Simulation summary

NbCsCl$_6$ (R-3, #148) by r²SCAN+rVV10 => magnetic moment 0.00 μB/formula unit
CsCdNO$_3$Cl$_2$ (P6$_3$/mmc, #194) by r²SCAN+rVV10 => magnetic moment 0.00 μB/formula unit